Task: estimate the full matrix elements in PBEsol, on HSE06's bands result for rhombohedral CsErS2 (cesium erbium sulfide) (R-3m).
Answer: μ_p (full-matrix-element calculation) 15 cm²/Vs

Q: What does full matrix elements in PBEsol, on HSE06's bands give for ottemannite S3Sn2?
A: The μ_p (full-matrix-element calculation) is 34 cm²/Vs.

Task: estimate the full matrix elements in PBEsol, on HSE06's bands result for defect chalcopyrite CdAl2Se4 (I-4).
Answer: μ_p (full-matrix-element calculation) 15 cm²/Vs